{"formula": "IrMg2Ni", "sg": "Fm-3m", "xc": "r2SCAN", "unit-cell volume (Z = 4) [Å³]": 227.5, "volume per atom [Å³]": 14.22}
{"formula": "FeMn6O8", "sg": "C2/m", "xc": "PBE+U", "cell volume V [Å³]": 437.1, "number of formula units Z": 2}
{"formula": "Ba2Hg2I2O3", "sg": "P-1", "xc": "r2SCAN", "volume of the conventional unit cell (Z = 2) [Å³]": 500.0, "volume per atom [Å³]": 27.78}
{"formula": "titanium dioxide (TiO2)", "sg": "Fd-3m", "xc": "PET-OMAD-S+D3(BJ) (machine-learned potential)", "unit-cell volume [Å³]": 574.0, "number of atoms in the cell": 24, "volume per atom [Å³]": 23.91}
{"formula": "BaSr2(AsO4)2", "sg": "R-3m", "xc": "r2SCAN", "cell volume V (hexagonal axes) [Å³]": 562.8, "number of atoms in the cell": 39}
{"formula": "NiPdTi4", "sg": "P4/mmm", "xc": "PBEsol", "volume of the unit cell (Z = 1) [Å³]": 89.03}
{"formula": "Ca3S4SiY2", "sg": "C2/m", "xc": "r2SCAN", "volume of the conventional unit cell (20 atoms) [Å³]": 470.4, "volume per atom [Å³]": 23.52}
{"formula": "GeSi2N4", "sg": "Pm", "xc": "PBEsol", "cell volume [Å³]": 155.1, "number of atoms in the cell": 14}
{"formula": "Al5CuRu4", "sg": "P4/m", "xc": "SevenNet-0 (machine-learned potential)", "volume of the conventional unit cell (Z = 1) [Å³]": 133.7}
{"formula": "Al6CoCu4Ni", "sg": "P2/m", "xc": "PBEsol", "volume of the unit cell [Å³]": 148.4, "number of atoms in the cell": 12}
{"formula": "AgNiRu", "sg": "Fmm2", "xc": "PBE", "unit cell volume [Å³]": 174.2, "number of formula units Z": 4, "volume per atom [Å³]": 14.51}
{"formula": "CaSi2Te6Y", "sg": "P312", "xc": "r²SCAN+rVV10", "volume of the unit cell [Å³]": 326.0, "number of atoms in the cell": 10}
{"formula": "Ag2GeHgS2Te2", "sg": "C2", "xc": "PBEsol", "unit-cell volume [Å³]": 420.1, "number of formula units Z": 2}
{"formula": "V4SiSe8", "sg": "F-43m", "xc": "PBEsol", "unit-cell volume (Z = 4) [Å³]": 989.5, "volume per atom [Å³]": 19.03}
{"formula": "hexagonal rhenium diboride", "sg": "P6_3/mmc", "xc": "MACE-MPA-0 (a learned potential that was trained on PBE), at its own relaxed structure and not DFT's", "volume of the unit cell (Z = 2) [Å³]": 55.56}
{"formula": "Ge2NiRu", "sg": "P4/mmm", "xc": "SevenNet-l3i5 (machine-learned potential)", "conventional cell volume [Å³]": 53.22, "number of formula units Z": 1}
{"formula": "CoMnPb", "sg": "F-43m", "xc": "MACE-MPA-0 (machine-learned potential)", "cell volume V (Z = 4) [Å³]": 241.9}
{"formula": "InN2Sc", "sg": "R-3m", "xc": "LDA", "unit-cell volume (hexagonal axes) [Å³]": 138.2, "number of formula units Z": 3}
{"formula": "CGe2Si5", "sg": "R3m", "xc": "r²SCAN+SOC", "volume of the conventional unit cell (hexagonal axes, Z = 3) [Å³]": 438.1}
{"formula": "Ba7In3N2", "sg": "Cmmm", "xc": "r2SCAN", "conventional cell volume [Å³]": 840.7, "number of formula units Z": 2, "volume per atom [Å³]": 35.03}
{"formula": "Cd5Te4Cl2", "sg": "C2", "xc": "r²SCAN+rVV10", "volume of the unit cell (44 atoms) [Å³]": 1395}
{"formula": "ClLuO4Sb2", "sg": "P4/mmm", "xc": "r2SCAN", "conventional cell volume (8 atoms) [Å³]": 122.7}
{"formula": "GeHfSiTi", "sg": "Pm", "xc": "PBEsol", "cell volume V [Å³]": 130.0, "number of formula units Z": 2}
{"formula": "ordered Sn0.5Ge0.5S0.5Se0.5", "sg": "R3m", "xc": "r2SCAN", "remark": "doubtful: it relaxed to a cell whose proportions differ from the given one's by over 8%", "unit cell volume (hexagonal axes) [Å³]": 295.7, "number of atoms in the cell": 12}
{"formula": "Ca3Ir", "sg": "Pnma", "xc": "r2SCAN", "unit cell volume [Å³]": 460.0, "number of formula units Z": 4}
{"formula": "CsCl-type HfRu", "xc": "MS2", "volume of the conventional unit cell [Å³]": 33.19, "number of formula units Z": 1, "volume per atom [Å³]": 16.59}
{"formula": "ordered In0.25Ga0.5Al0.25Sb", "sg": "Pmm2", "xc": "PBEsol", "cell volume V (8 atoms) [Å³]": 241.1}
{"formula": "Ca5Sb6Ti2", "sg": "Pbam", "xc": "r2SCAN", "unit-cell volume [Å³]": 788.3, "number of atoms in the cell": 26}
{"formula": "TaNiAl2", "sg": "P4/mmm", "xc": "r2SCAN", "cell volume (4 atoms) [Å³]": 56.29}
{"formula": "Ca2OTe", "sg": "I-42d", "xc": "SevenNet-l3i5 (machine-learned potential)", "volume of the unit cell (Z = 4) [Å³]": 394.6}
{"formula": "Cd2S4SeZn3", "sg": "R3m", "xc": "PBE", "cell volume (hexagonal axes) [Å³]": 696.8, "number of formula units Z": 3}
{"formula": "AgSrTe3V", "sg": "P2_1/m", "xc": "PBEsol", "unit cell volume (12 atoms) [Å³]": 312.5, "volume per atom [Å³]": 26.05}